Computed values

Formula, Symmetry, Theory, Result
SnVRh2, I4/mmm, optB86b-vdW, conventional cell volume (8 atoms) 120.6 Å³; volume per atom 15.07 Å³
yttrium(III) chloride (YCl3), C2/m, PBE+D3(BJ), conventional cell volume (16 atoms) 479.3 Å³; volume per atom 29.96 Å³
Rb2AuI, R-3m, SevenNet-l3i5 (machine-learned potential), "conventional cell volume (hexagonal axes, 12 atoms) 584.1 Å³"
NbBaO2N, Pmc2_1, DFT-PBE, conventional cell volume (Z = 2) 148.2 Å³
NaGa2N5, Cmc2_1, DFT-r2SCAN, conventional cell volume (96 atoms) 1167 Å³
SnRh4Sc2Ge, P4/nmm, r²SCAN+rVV10, conventional cell volume 247.3 Å³; number of atoms in the cell 16; volume per atom 15.45 Å³
TiPdSi2, Pmc21, MACE-MPA-0 (machine-learned potential), conventional cell volume 117.2 Å³; number of atoms in the cell 8
Ga3Al2AsP4, Imm2, DFT-HSE06, conventional cell volume 418.6 Å³; number of formula units Z 2
ZnCdSeTe, R3m, PET-OMat-S (machine-learned potential), conventional cell volume (hexagonal axes) 356.4 Å³; number of formula units Z 3; volume per atom 29.70 Å³
ZnPtTh, Pnma, DFT-PBEsol, conventional cell volume (Z = 4) 242.8 Å³; volume per atom 20.23 Å³
WTa3ZrC5, Cm, MACE-MPA-0 (machine-learned potential), conventional cell volume 227.0 Å³; number of atoms in the cell 20; volume per atom 11.35 Å³
AuTi2Hf, P4/mmm, PET-OMat-S (machine-learned potential), conventional cell volume 73.76 Å³; number of formula units Z 1
GaAuSe2, P-6m2, DFT (LDA), conventional cell volume (12 atoms) 306.8 Å³
Mo6B2Ge, P312, PET-MAD-S 1.6 (machine-learned potential), conventional cell volume (9 atoms) 131.5 Å³
ScCaGe2, Amm2, TPSS, conventional cell volume (Z = 2) 173.5 Å³
Mo3TaS5Se3, Pm, optB88-vdW, conventional cell volume (12 atoms) 239.8 Å³